Calculated properties

Compound	Symmetry	Functional	Remark	Energy of mixing from CdIn2SiAs4 and CdIn2SiP4 in the I-42m structure [meV/atom]
CdIn2SiAsP3	Cm, monoclinic	mBEEF	doubtful: it includes the strain energy of another functional's geometry	3.299